Within r2SCAN, C4H4Br2O2 [Pbca] is found to have a r2SCAN E_g w/o SOC of 1.95 eV.
Within r2SCAN+D3(BJ), GaSeCl [P21/m] is found to have a wavenumber of the lowest-lying optical phonon at the Brillouin zone centre (negative if imaginary) of 59.49 cm-1.
Within GW (G0W0 from r2SCAN), Ca3CrN3 [Cmcm] is found to have a spectral weight of the quasiparticle peak at the VBM of 0.66 and a CBM quasiparticle weight Z of 0.72.
Au2RhSc3 [P4/mmm, no. 123] was studied in r2SCAN, where its mean net atomic charge of Sc from Bader analysis equals 1.63 e, its mean net atomic charge of Rh from Bader analysis equals -1.70 e and its mean net atomic charge of Au from Bader analysis equals -1.60 e.
PbCoRuO6 [P312, no. 149] was studied in HSE06, where its magnetization M equals 0.14 μB per atom.
MnZnO2 [I-42m, no. 121] was studied in r2SCAN+U, where its μ₀M (noncollinearity allowed) equals 0.15 T and its net magnetization per magnetic atom after relaxation of the spin directions equals 0.65 μ_B.
Within r2SCAN, MoRhPt6 [C2/m] is found to have a modulus of elasticity in shear of 115 GPa, a modulus of elasticity of 304 GPa, a Poisson's ratio of 0.32, a calculated density of 18.9 g/cm3, a K of 282 GPa and a universal anisotropy factor A_U of 0.34.
AlRh2Fe7 [P4/mmm, no. 123] was studied in PBEsol, where its modulus of elasticity in shear equals 95 GPa and its modulus of elasticity equals 244 GPa.
Within r2SCAN, Sr2CrN3 [P-1] is found to have an average vibrational frequency of the strontium atoms of 134 cm-1, an average vibrational frequency of the chromium atoms of 389 cm-1 and an average vibrational frequency of the nitrogen atoms of 465 cm-1.
Within r2SCAN, La3Pt4Zn7 [Immm] is found to have a bulk modulus B_0 of 89 GPa.
In experiments on LiBr (rock salt, Fm-3m), the band gap is 7.6 eV (mostly low-temperature values). Within sX-LDA, LiBr [P4_2/mnm, no. 136] is found to have a computed band gap of 5.55 eV.
DyNaS2 [R-3m, no. 166] (+2% biaxial strain in the (11-20) plane) was studied in MACE-MPA-0 (machine-learned potential), where its mean atomic volume equals 23.9 Å^3/atom.
Measurements on TaN (hexagonal) find a density of 13.7 g/cm³ (298 K). Measurements on TaN (hexagonal, P-62m) find a cohesive energy of 7.8 eV per atom (atomization enthalpy at 298 K, thermochemical cycle). TaN [P3m1] was studied in r2SCAN, where its calculated density equals 15.17 g/cm3, its energy relative to competing phases equals 67 meV/atom, its cohesive energy equals 7.66 eV per atom and its DOS at the Fermi level equals 0.11 per eV per atom.
WVTe4 [R3m] was studied in TM, where its magnetization M equals 0.16 μB per atom.
Sn2PdBa [Cmcm, no. 63] was studied in r2SCAN, where its stiffness coefficient c44 equals 35.4 GPa, its stiffness coefficient c55 equals 25.5 GPa and its stiffness coefficient c66 equals 30.2 GPa.
Within r2SCAN, Al2Ti2Zr [P4/mbm, no. 127] is found to have a slope of ln(magnetic moment) vs. ln(volume) of 2.61 and a K of 107 GPa.
Within HSE06 + spin-orbit coupling, n-type carriers in SnBeSb2 [I-42d, no. 122] is found to have a thermopower S with 1e+18 carriers/cm³ at 900 K of -36 uV/K, a thermopower S with 1e+19 carriers/cm³ at 900 K of -268 uV/K, a thermopower S with 1e+20 carriers/cm³ at 900 K of -197 uV/K and a thermopower S with 1e+21 carriers/cm³ at 900 K of -97 uV/K.
Within r2SCAN+rVV10, LuNaCl4 [Pbcn, no. 60] is found to have a gravimetric heat capacity at constant volume (298 K) of 0.417 J g⁻¹ K⁻¹.
C7H4O3S [P2_1/c, no. 14] was studied in r2SCAN+rVV10, where its E_f equals -0.34 eV per atom.
Within r2SCAN, Al3AuPd2 [P4/mmm, no. 123] is found to have a g(E_F) of 0.24 per eV per atom.
MnSr2Te3 [Pnma, no. 62] was studied in r2SCAN+rVV10, where its electron effective mass along the b axis equals 0.44 m0, its electron effective mass along [100] equals 1.1 m0 and its electron mass parallel to the c-axis equals 1.1 m0.
Within r2SCAN+rVV10, In5Se6 [C2/m] is found to have an In 5s partial density of states at the Fermi level per eV per In atom of 0.19, an In 5p partial density of states at the Fermi level per eV per In atom of 0.069 and a Se 4p partial density of states at the Fermi level per eV per Se atom of 0.14.
Na2MgRhO4 [P2/m] was studied in r2SCAN, where its magnetization M equals 0.12 μB per atom.
InMn4Zr5 [P4/mmm, no. 123] was studied in r2SCAN, where its volume-normalized absorption cross section of a small nanosphere in water (400–700 nm) equals 17 μm²/μm³ and its volume-normalized absorption cross section of a small nanosphere in water (700–1350 nm) equals 5.3 μm²/μm³.